Computed values

CuWO4 (P-1)
functional: DFT (r2SCAN)
shortest W–O bond length: 1.75 Å
shortest Cu–O bond length: 1.88 Å

PtPdRhW (P4mm)
functional: DFT (r2SCAN)
lightness in the CIE L*a*b* color space: 84
a* (CIELAB colour): -2
b*: 0.00
CIELAB chroma: 2

NbCs2Br6 (Fm-3m)
functional: r²SCAN+rVV10
E_hull: 0.0 meV per atom
atomization energy per atom: 3.51 eV atom⁻¹
mass density: 4.56 g/cm3

Ag2Au3 (C2/m), +1.2% isotropic strain within the (001) plane
functional: r²SCAN+rVV10
volume: 17 Å³/atom

BaAg2SiTe2S2 (Fmm2)
functional: r²SCAN+rVV10
CBM effective mass: 0.34 m_0

TiGa2O4Se (Pbcm)
functional: r²SCAN+U+rVV10
mass density: 5.12 g/cm3
E_hull (compound itself excluded from the hull): 97 meV per atom
DOS at E_F: 0.03 per eV per atom

MoTeS4 (P2/m), +3% biaxial strain in the (100) plane
functional: DFT (r2SCAN)
D(E) averaged from about 0.2 eV below to about 0.2 eV above E_F: 0.182 states/eV per atom
spin polarization near the Fermi level: 99.91 %
largest single-site spin moment (m_max): 1.775 μB

BiY2SbS6 (Pm)
functional: DFT-LDA
remark: doubtful
harmonic mean of the directional hole effective masses: 0.796 m_0